Calculated properties

Within r2SCAN+rVV10, C4H10N8O6Sr (P-1) is found to have an energy above hull (E_hull) of 248 meV per atom, a cohesion energy of 4.48 eV/atom and a density ρ of 2.18 g/cc. PbZrO4 (I4_1md) was studied in DFT (r2SCAN), where its energy above hull (E_hull) equals 67 meV per atom, its cohesion energy equals 5.60 eV/atom, its density ρ equals 7.45 g/cc and its formation energy E_f calculated with spin–orbit coupling (SOC) equals -2.243 eV/atom. LaCeAg2O2Te2 (P4mm) was studied in DFT (r2SCAN), where its energy above hull (E_hull) equals 1 meV per atom, its cohesion energy equals 5.06 eV/atom, its density ρ equals 7.32 g/cc and its formation energy E_f calculated with spin–orbit coupling (SOC) equals -2.063 eV/atom. C23H28N2O5 (C2) was studied in r2SCAN+rVV10, where its energy above hull (E_hull) equals 148 meV per atom, its cohesion energy equals 4.84 eV/atom and its density ρ equals 1.33 g/cc.